Calculated properties

DFT (r2SCAN) predicts that Cu3AlTe4 in P-43m has an energy above hull of 56 meV/atom, a cohesive energy of 3.25 eV/atom, a states at Fermi level of 0.65 per eV per atom, an unenhanced Sommerfeld coefficient of 12.32 mJ/(mol K²), a density of 6.10 g/cm³ and a formation energy with spin-orbit coupling of -0.200 eV/atom.

DFT (r2SCAN) predicts that V3NiRh4 in Pmma has an energy above hull of 35 meV/atom, a cohesive energy of 5.42 eV/atom, a states at Fermi level of 0.74 per eV per atom, an unenhanced Sommerfeld coefficient of 13.84 mJ/(mol K²) and a density of 9.87 g/cm³.

DFT (r2SCAN) predicts that Hf6ON in P-31c has an energy above hull of 4 meV/atom, a cohesive energy of 6.98 eV/atom, a states at Fermi level of 0.61 per eV per atom, an unenhanced Sommerfeld coefficient of 11.52 mJ/(mol K²), a density of 13.26 g/cm³ and a formation energy with spin-orbit coupling of -1.254 eV/atom.

DFT (r2SCAN) predicts that shandite-type Ni3Sn2S2 in R-3m has an energy above hull of 1 meV/atom, a cohesive energy of 4.16 eV/atom, a states at Fermi level of 0.40 per eV per atom, an unenhanced Sommerfeld coefficient of 6.65 mJ/(mol K²), a density of 6.95 g/cm³ and a formation energy with spin-orbit coupling of -0.383 eV/atom. Experiment gives Ni3Sn2S2 (R-3m) a density of 6.97 g/cm³ (rhombohedral, calculated from X-ray cell).

DFT (r2SCAN) predicts that Zr3AuIn2 in P4/mmm has an energy above hull of 13 meV/atom, a cohesive energy of 4.69 eV/atom, a states at Fermi level of 0.65 per eV per atom, an unenhanced Sommerfeld coefficient of 9.18 mJ/(mol K²), a density of 9.19 g/cm³ and a formation energy with spin-orbit coupling of -0.492 eV/atom.

DFT (r2SCAN) predicts that Hf6Ni2S in C2/m has an energy above hull of 51 meV/atom, a cohesive energy of 6.17 eV/atom, a states at Fermi level of 0.75 per eV per atom, an unenhanced Sommerfeld coefficient of 15.84 mJ/(mol K²), a density of 12.04 g/cm³ and a formation energy with spin-orbit coupling of -0.565 eV/atom.

DFT (r2SCAN) gives BaAg2Zn in R3m an energy above hull of 61 meV/atom, a cohesive energy of 2.51 eV/atom, a states at Fermi level of 0.50 per eV per atom, an unenhanced Sommerfeld coefficient of 4.68 mJ/(mol K²) and a density of 6.56 g/cm³.

DFT (r2SCAN) gives inverse Heusler Fe2CoSi an energy above hull of 13 meV/atom, a cohesive energy of 5.00 eV/atom, a states at Fermi level of 0.56 per eV per atom, an unenhanced Sommerfeld coefficient of 5.24 mJ/(mol K²) and a density of 7.65 g/cm³.

r²SCAN+rVV10 gives La4AuAsS2 in P2/m an energy above hull of 79 meV/atom, a cohesive energy of 5.59 eV/atom, a states at Fermi level of 0.67 per eV per atom, an unenhanced Sommerfeld coefficient of 12.72 mJ/(mol K²), a density of 6.75 g/cm³ and a formation energy with spin-orbit coupling of -1.852 eV/atom.

DFT (r2SCAN) gives Ti5VGa2 in P-4m2 an energy above hull of 33 meV/atom, a cohesive energy of 4.54 eV/atom, a states at Fermi level of 1.00 per eV per atom, an unenhanced Sommerfeld coefficient of 18.88 mJ/(mol K²) and a density of 5.61 g/cm³.

DFT (r2SCAN) predicts that Sr2Ag2Sn3 in Cmcm has an energy above hull of 9 meV/atom, a cohesive energy of 3.23 eV/atom, a states at Fermi level of 0.36 per eV per atom, an unenhanced Sommerfeld coefficient of 6.02 mJ/(mol K²), a density of 6.41 g/cm³ and a formation energy with spin-orbit coupling of -0.505 eV/atom.

DFT (r2SCAN) gives YAg4In in F-43m an energy above hull of 20 meV/atom, a cohesive energy of 3.25 eV/atom, a states at Fermi level of 0.06 per eV per atom, an unenhanced Sommerfeld coefficient of 0.90 mJ/(mol K²) and a density of 8.79 g/cm³.

DFT (r2SCAN) gives Sr5Sn3F in I4/mcm an energy above hull of 0.0 meV/atom, a cohesive energy of 3.54 eV/atom, a states at Fermi level of 0.43 per eV per atom, an unenhanced Sommerfeld coefficient of 9.18 mJ/(mol K²), a density of 4.56 g/cm³ and a formation energy with spin-orbit coupling of -1.359 eV/atom.

DFT (r2SCAN) gives Ca2AuGa in Amm2 an energy above hull of 46 meV/atom, a cohesive energy of 3.26 eV/atom, a states at Fermi level of 0.84 per eV per atom, an unenhanced Sommerfeld coefficient of 7.88 mJ/(mol K²), a density of 5.59 g/cm³ and a formation energy with spin-orbit coupling of -0.663 eV/atom.

DFT (r2SCAN) gives Hf6CoGa2 in P-62m an energy above hull of 11 meV/atom, a cohesive energy of 5.79 eV/atom, an unenhanced Sommerfeld coefficient of 22.68 mJ/(mol K²), a density of 12.28 g/cm³ and a formation energy with spin-orbit coupling of -0.396 eV/atom.

r²SCAN+U predicts that BiCu3Ni4O12 in Im-3 has an energy above hull of 22 meV/atom, a states at Fermi level of 0.18 per eV per atom, an unenhanced Sommerfeld coefficient of 8.4 mJ/(mol K²), a density of 7.25 g/cm³ and a formation energy with spin-orbit coupling of -0.897 eV/atom.

r²SCAN+rVV10 predicts that RbNiNpSe3 in P21/m has an energy above hull of 30 meV/atom, a cohesive energy of 4.41 eV/atom, a states at Fermi level of 0.27 per eV per atom, an unenhanced Sommerfeld coefficient of 3.78 mJ/(mol K²), a density of 5.93 g/cm³ and a formation energy with spin-orbit coupling of -1.268 eV/atom.

DFT (r2SCAN) gives YIr3Ga2 in P6/mmm an energy above hull of 17 meV/atom, a cohesive energy of 5.90 eV/atom, a states at Fermi level of 0.48 per eV per atom, an unenhanced Sommerfeld coefficient of 6.78 mJ/(mol K²), a density of 13.08 g/cm³ and a formation energy with spin-orbit coupling of -0.697 eV/atom.

DFT (r2SCAN) gives RhCu6Zn in P-6m2 an energy above hull of 87 meV/atom, a cohesive energy of 3.81 eV/atom, a states at Fermi level of 0.42 per eV per atom, an unenhanced Sommerfeld coefficient of 7.92 mJ/(mol K²) and a density of 9.47 g/cm³.

DFT (r2SCAN) gives Sc2ZnAl3 in P63/mmc an energy above hull of 17 meV/atom, a cohesive energy of 3.88 eV/atom, a states at Fermi level of 0.66 per eV per atom, an unenhanced Sommerfeld coefficient of 9.24 mJ/(mol K²) and a density of 3.72 g/cm³.

DFT (r2SCAN) predicts that NiPd4Ag in P4/mmm has an energy above hull of 6 meV/atom, a cohesive energy of 4.02 eV/atom, a states at Fermi level of 0.61 per eV per atom, an unenhanced Sommerfeld coefficient of 8.58 mJ/(mol K²) and a density of 11.21 g/cm³.

r²SCAN+rVV10 gives Dy5CoSb2 in Pnma an energy above hull of 0.0 meV/atom, a states at Fermi level of 0.42 per eV per atom, an unenhanced Sommerfeld coefficient of 8.00 mJ/(mol K²), a density of 9.02 g/cm³ and a net moment without 4f moments of 0.00 μB per formula unit.

DFT (r2SCAN) gives Rh2AgZn9 in P4/mmm an energy above hull of 30 meV/atom, a cohesive energy of 2.50 eV/atom, a states at Fermi level of 0.29 per eV per atom, an unenhanced Sommerfeld coefficient of 8.2 mJ/(mol K²) and a density of 8.99 g/cm³.

DFT (r2SCAN) predicts that TiW in P21/m has an energy above hull of 68 meV/atom, a cohesive energy of 6.31 eV/atom, a states at Fermi level of 1.06 per eV per atom, an unenhanced Sommerfeld coefficient of 5.02 mJ/(mol K²), a density of 11.91 g/cm³ and a formation energy with spin-orbit coupling of 0.023 eV/atom.